Computed values

Compound  Method  Resistivity due to phonon scattering at 77 K, calculated with Ziman's formula [μΩ·cm]
L12 Ga$_{3}$Lu  the Boltzmann equation for a metal (r2SCAN, scaled by Ziman's formula, with PBEsol's spin-orbit correction)  2.38